{"compound": "MgPb3SeTe3", "space_group": "No. 160", "method": "DFT-PBEsol", "conventional cell volume (hexagonal axes) [Å³]": 926.0, "number of atoms in the cell": 24}
{"compound": "ordered CdS0.25Se0.25Te0.5", "space_group": "No. 111", "method": "DFT-PBEsol", "unit-cell volume [Å³]": 240.7, "number of atoms in the cell": 8, "volume per atom [Å³]": 30.09}
{"compound": "B1 ScSb", "method": "r²SCAN+rVV10", "unit cell volume [Å³]": 201.2, "number of formula units Z": 4}
{"compound": "ordered Na3Ta0.5Nb0.5Se4", "space_group": "No. 216", "method": "DFT-HSE06", "unit cell volume (64 atoms) [Å³]": 2929, "volume per atom [Å³]": 45.77}
{"compound": "HfTi5Fe4Cu2", "space_group": "No. 139", "method": "MACE-MPA-0 (machine-learned potential)", "cell volume V [Å³]": 332.5, "number of formula units Z": 2, "volume per atom [Å³]": 13.86}
{"compound": "KGaSnS4", "space_group": "No. 82", "method": "DFT-HSE06", "cell volume V [Å³]": 403.9, "number of formula units Z": 2}
{"compound": "hexagonal Gd2O2S", "method": "DFT-r2SCAN", "conventional cell volume [Å³]": 85.80, "number of atoms in the cell": 5}
{"compound": "MnCoNi2Ge2", "space_group": "Pmma", "method": "DFT-r2SCAN", "unit cell volume (Z = 2) [Å³]": 145.1}
{"compound": "Mo4S7Te", "space_group": "R3m", "method": "DFT (LDA)", "cell volume (hexagonal axes) [Å³]": 652.9, "number of atoms in the cell": 36}
{"compound": "Ba2AlBiO6", "space_group": "No. 225", "method": "DFT (LDA)", "cell volume [Å³]": 518.7, "number of atoms in the cell": 40, "volume per atom [Å³]": 12.97}
{"compound": "Zr8C4N3", "space_group": "No. 12", "method": "DFT-PBEsol", "cell volume V (Z = 2) [Å³]": 394.5}
{"compound": "TiNb5Fe4Pd2", "space_group": "I4/mmm", "method": "DFT-PBEsol", "volume of the conventional unit cell (Z = 2) [Å³]": 340.9}
{"compound": "cubic NbN", "method": "MACE-MPA-0 (machine-learned potential)", "unit-cell volume (Z = 4) [Å³]": 88.15, "volume per atom [Å³]": 11.02}
{"compound": "NaF3", "space_group": "R-3m", "method": "DFT-r2SCAN", "unit cell volume (hexagonal axes) [Å³]": 178.8, "number of formula units Z": 3}
{"compound": "CsSbBr6", "space_group": "R-3", "method": "DFT-r2SCAN", "cell volume V (hexagonal axes, Z = 3) [Å³]": 866.6, "volume per atom [Å³]": 36.11}
{"compound": "SrLaCuSe3", "space_group": "No. 11", "method": "DFT-r2SCAN", "conventional cell volume [Å³]": 331.6, "number of formula units Z": 2, "volume per atom [Å³]": 27.64}